Simulation summary

Ho2MgSe4 [Fd-3m]; r²SCAN and r²SCAN+rVV10; static dielectric constant ε0 12.5
monoclinic As2 S2 Se1 [P2₁/c, No. 14]; r²SCAN and r²SCAN+rVV10; static dielectric constant ε0 11.8
trigonal I1 Mg1 O6 Tl1 [P312, No. 149]; DFT (LDA) (remark: doubtful); static dielectric constant ε0 14.5
trigonal Ga1 O3 Si1 [P3̄1m, No. 162]; DFT-PBEsol; static dielectric constant ε0 8.1
Rb4Mg3H10 [Cmce]; DFT-r2SCAN; static dielectric constant ε0 8.3
orthorhombic S1 Se1 Si1 [Ima2, No. 46]; r²SCAN and r²SCAN+rVV10; static dielectric constant ε0 5.5
monoclinic La1 Te4 Tl2 Y1 [P2/m, No. 10]; DFT-r2SCAN (remark: doubtful); static dielectric constant ε0 20.9
ReO2F3 [P21/c]; r²SCAN and r²SCAN+rVV10; static dielectric constant ε0 5.6
cubic double perovskite Sr₂AlNbO₆, (110) plane strained biaxially by -0.5%; DFT-r2SCAN; static dielectric constant ε0 24.8 [experiment: unstrained Sr2AlNbO6 (Fm-3m): static permittivity = 31 (ceramic, microwave frequency)]
triclinic Cr1 Mn1 O12 V4 [P1, No. 1]; PBEsol+U; static dielectric constant ε0 13.0
CdZnTe2 [Pmc21], +4.5% shear strain between [100] and [001]; DFT-r2SCAN; static dielectric constant ε0 10.5
monoclinic Cd1 Pb3 S4 [C2/m, No. 12]; DFT-PBEsol (remark: doubtful); static dielectric constant ε0 81.2
orthorhombic In1 Te3 Y1 [Ama2, No. 40]; r²SCAN and r²SCAN+rVV10; static dielectric constant ε0 12.0
monoclinic Hf1 N4 Zn2 Zr1 [P2/m, No. 10]; DFT-PBEsol; static dielectric constant ε0 79.7
sodalite-type Li₄Ga₃Si₃O₁₂Cl; DFT-r2SCAN; static dielectric constant ε0 5.4
SrFeF4 [I4/mcm]; r²SCAN+U and HSE06; static dielectric constant ε0 10.5